monoclinic C4H2CdN2O2 (space group C2/c) by r2SCAN+rVV10 => elastic constant (C46) -8.9 GPa
IrPd2Zn5 (space group I4/mmm) by r2SCAN => states at the Fermi level 0.25 per eV per atom
trigonal Ba2HOBr (space group P3m1), 300 K by r2SCAN+rVV10 => frequency below which heat is carried (50%) 52 cm-1, frequency below which heat is carried (90%) 90 cm-1
Ga7S10 (space group R32), electrons by HSE06 + SOC => Seebeck coefficient at 300 K (doping 1e+18 per cm³) -590 μV/K, Seebeck coefficient at 300 K (doping 1e+19 per cm³) -392 μV/K, Seebeck coefficient at 300 K (doping 1e+20 per cm³) -204 μV/K, Seebeck coefficient at 300 K (doping 1e+21 per cm³) -45 μV/K
Sn3Te (space group P4/mmm), (210) surface by r2SCAN+rVV10 => work function 4.17 eV
Sc2S3 (space group Fddd), (012) surface by r2SCAN => surface energy 0.68 J/m2
beta-Si3N4 (space group P63/m), Ge on Si's site next to interstitial H by PBE0 (remark: some electrons of Ge_Si–H_i(-3) may be the host's own) => binding energy (positive if they attract) (Ge_Si(-2) + H_i(-1) → Ge_Si–H_i(-3)) -0.85 eV
monoclinic Pt2NaKRb2C4 (space group Cm) by PET-OMAD-S (machine-learned potential) => bulk modulus 42 GPa
tetragonal AlZn2Sc (space group P4/mmm) by r2SCAN => colour CIELAB (L*) 78, colour CIELAB (a*) -1, colour CIELAB (b*) 4, colour CIELAB (C*) 4
trigonal Bi2AcLi2K (space group P-3m1) by r2SCAN+rVV10 => hole mass (in the ab plane) 0.36 m_e, hole mass (along c) 0.68 m_e
monoclinic AlPSe (space group C2/m), 600 K by r2SCAN+rVV10 => lattice thermal conductivity within one 100 nm grain (a) 0.84 W/(m K), lattice thermal conductivity within one 100 nm grain (b) 8.5 W/(m K), lattice thermal conductivity within one 100 nm grain (c) 2.4 W/(m K)
monoclinic MnCd2I5Cl (space group Cm) by rVV10 => lowest optical phonon at the zone centre (negative if imaginary) 31.38 cm⁻¹
KHoS2 (10-14)/In6S7 (100) heterostructure by r2SCAN+rVV10 with HSE06 band edges (remark: 4f levels left out) => valence offset (film less substrate) -1.10 eV, conduction offset (film less substrate) 1.37 eV
Pd3Au3In (space group R-3m) by r2SCAN => interband ε2 (3 eV) 9.5, interband ε2 (5 eV) 5.4
monoclinic MnHg2F8 (space group C2/m) by r2SCAN+U => sizes of spin moments (with spin-orbit coupling, Mn) 2.50 μB, net spin moment (with spin-orbit coupling) 3.00 μB per formula unit
orthorhombic NiSO4 (space group Cmcm), 600 K by r2SCAN+U => cubic forces at classical thermal displacements percent of harmonic 18, four phonon percent of heat carrying phonons scattering 15, tunnelling percent of conductivity 7
triclinic Be4Br6ICl (space group P1) by PBEsol+D3 (remark: doubtful) => hole mass (harmonic mean over directions) 4.619 m_e
orthorhombic PdLi2O2 (space group Immm), 300 K by r2SCAN => lattice thermal conductivity 23 W/(m K), isotopically pure lattice thermal conductivity 23 W/(m K), lattice thermal conductivity in 100 nm grains 13 W/(m K), lattice thermal diffusivity 7.4 mm²/s, isochoric heat capacity 3.03 MJ/(m³ K), heat capacity weighted anharmonic linewidth percent of frequency 1.8
orthorhombic RuZrB4 (space group Cmmm) by r2SCAN => unscreened plasma energy of free electrons 4.28 eV, least unscreened plasma energy over polarisations 3.76 eV, lowest plasmon 22.86 eV, sunlight absorbed by an opaque piece 45 %, daylight through a 10 nm film 23 %, width of hyperbolic range 0.00 eV
triclinic C7H4N3OTl (space group P-1) by r2SCAN+rVV10 => elastic constant (C11) 20.0 GPa, elastic constant (C12) 11.1 GPa, elastic constant (C13) 9.2 GPa, elastic constant (C22) 34.2 GPa, elastic constant (C23) 20.1 GPa, elastic constant (C33) 24.6 GPa
monoclinic AuAgF4 (space group C2/c) by r2SCAN+rVV10 shifted to the HSE06 gap => refractive index at 589 nm (at 31° from c) 1.79, refractive index at 589 nm (along b) 1.88, refractive index at 589 nm (at 37° from a) 2.05
triclinic Ca2MnV2O8·2H2O (space group P-1) by HSE06 => calculated band gap 3.51 eV
Zr6C3O2N (space group C2/m) by r2SCAN => volume 12.6 Å³/atom
triclinic Fe2Zr4Hf3 (space group P-1) by r2SCAN => largest spin moment within a sphere 1.62 μB
orthorhombic Sb2Se3 (space group Pnma) by HSE06 => calculated least direct gap 1.44 eV, calculated band gap with spin-orbit coupling 1.31 eV, calculated least direct gap with spin-orbit coupling 1.33 eV; vs experimental value: smallest direct gap = 1.17 eV (orthorhombic, 298 K), band gap = 1.2 eV (orthorhombic, 0 K, approximate)
rhombohedral Pt2ScSr (space group R-3m) by r2SCAN => states at the Fermi level 0.49 per eV per atom
tetragonal CoGdSi3 (space group I4mm) by r2SCAN => states at the Fermi level 0.30 per eV per atom
orthorhombic GaGd3O6 (space group Cmc21) by r2SCAN => net magnetic moment 0.00 μB/atom
tetragonal Co2NiTi (space group P4/mmm), 2.5 GPa by PBEsol => lattice constant a 3.536 Å, lattice constant c 3.524 Å, density 8.459 g/cm³, mean distance to the nearest neighbour 2.496 Å, shortest distance from Co to its first shell of neighbours 2.496 Å, longest distance from Co to its first shell of neighbours 2.500 Å
orthorhombic PtVB (space group Cmcm) by r2SCAN => mean Bader charge (V) 1.34 e, mean Bader charge (Pt) -0.62 e, mean Bader charge (B) -0.72 e
monoclinic HfZrO4 (102) [ferroelectric hafnia (210)]/CaPdF6 (01-12) heterostructure by r2SCAN+rVV10 with HSE06 band edges => valence offset (film less substrate) 2.01 eV, conduction offset (film less substrate) 3.29 eV
triclinic TiMnCsS3 (space group P-1) by r2SCAN => nearest neighbours (Mn–S) 2.29 Å, nearest neighbours (Ti–S) 2.47 Å, nearest neighbours (Cs–S) 3.45 Å